r2SCAN+rVV10 gives CuAsTe (C2/c) a cell volume (24 atoms) of 542.2 Å³.

HISS gives ZnFeMn2 (No. 123) (remark: doubtful: it relaxed to a cell whose proportions differ from the given one's by over 8%) a unit cell volume of 60.75 Å³, a number of formula units Z of 1 and a volume per atom of 15.19 Å³.

HSE06 predicts that Zn3CdSe3Te (No. 160) has a unit cell volume (hexagonal axes) of 623.9 Å³, a number of atoms in the cell of 24 and a volume per atom of 26.00 Å³.

revPBE gives B1 rubidium chloride a volume of the conventional unit cell of 325.9 Å³ and a number of atoms in the cell of 8.

MACE-MPA-0 (machine-learned potential) predicts that GaInBP3 (No. 8) has a conventional cell volume of 458.7 Å³, a number of atoms in the cell of 24 and a volume per atom of 19.11 Å³.

r2SCAN predicts that monoclinic strontium monoaluminate has a unit cell volume (Z = 4) of 384.3 Å³ and a volume per atom of 13.72 Å³.

PBEsol predicts that VCrB2 (P-1) has a unit cell volume of 135.8 Å³ and a number of atoms in the cell of 16.

PBE predicts that Zn2YLaCs2Te6 (No. 12) has a unit cell volume (24 atoms) of 936.9 Å³.